At the r²SCAN level, lanthanum calcium oxyborate (Ca4LaO(BO3)3) in Cm, monoclinic shows a wavenumber of the most intense Raman band of 345 cm⁻¹, an area % of the strongest Raman peak of 15, a scattering efficiency of the strongest Raman line of 14 ×10⁻⁹ per cm per sr, a Raman scattering efficiency dS/dΩ summed over all modes of 98 ×10⁻⁹ per cm per sr and an isotropic average of the electronic dielectric tensor of 3.05.

According to r²SCAN+rVV10 and r²SCAN, TiP2S6 in Fdd2, orthorhombic has a wavenumber of the most intense Raman band of 391 cm⁻¹, an area % of the strongest Raman peak of 22, a scattering efficiency of the strongest Raman line of 1700 ×10⁻⁹ per cm per sr, a Raman scattering efficiency dS/dΩ summed over all modes of 7500 ×10⁻⁹ per cm per sr and an isotropic average of the electronic dielectric tensor of 5.89.

At the r²SCAN level, La3CuSiS7 in P63, hexagonal shows a wavenumber of the most intense Raman band of 395 cm⁻¹, an area % of the strongest Raman peak of 22, a scattering efficiency of the strongest Raman line of 320 ×10⁻⁹ per cm per sr, a Raman scattering efficiency dS/dΩ summed over all modes of 1500 ×10⁻⁹ per cm per sr and an isotropic average of the electronic dielectric tensor of 6.49.

According to r²SCAN, Heusler Rh2MnGe in Fm-3m has a wavenumber of the most intense Raman band of 185 cm⁻¹.

According to r²SCAN, AlB2-type manganese diboride in P6/mmm, hexagonal has a wavenumber of the most intense Raman band of 876 cm⁻¹.

According to r²SCAN, gamma-calcium metaphosphate in Cc, monoclinic has a wavenumber of the most intense Raman band of 706 cm⁻¹, an area % of the strongest Raman peak of 25, a scattering efficiency of the strongest Raman line of 39 ×10⁻⁹ per cm per sr, a Raman scattering efficiency dS/dΩ summed over all modes of 160 ×10⁻⁹ per cm per sr and an isotropic average of the electronic dielectric tensor of 2.50.

According to r²SCAN, barium germanate (BaGeO3) in P212121, orthorhombic has a wavenumber of the most intense Raman band of 787 cm⁻¹, an area % of the strongest Raman peak of 27, a scattering efficiency of the strongest Raman line of 93 ×10⁻⁹ per cm per sr, a Raman scattering efficiency dS/dΩ summed over all modes of 340 ×10⁻⁹ per cm per sr and an isotropic average of the electronic dielectric tensor of 3.07.

At the r²SCAN level, BaCa2In6O12 in P-6 shows a wavenumber of the most intense Raman band of 531 cm⁻¹, an area % of the strongest Raman peak of 21, a scattering efficiency of the strongest Raman line of 44 ×10⁻⁹ per cm per sr, a Raman scattering efficiency dS/dΩ summed over all modes of 210 ×10⁻⁹ per cm per sr and an isotropic average of the electronic dielectric tensor of 4.23.

According to r²SCAN+rVV10 and r²SCAN, CaAg2SiTe4 in I-42m, tetragonal has a wavenumber of the most intense Raman band of 157 cm⁻¹, an area % of the strongest Raman peak of 47, a scattering efficiency of the strongest Raman line of 3700 ×10⁻⁹ per cm per sr, a Raman scattering efficiency dS/dΩ summed over all modes of 7900 ×10⁻⁹ per cm per sr and an isotropic average of the electronic dielectric tensor of 7.46.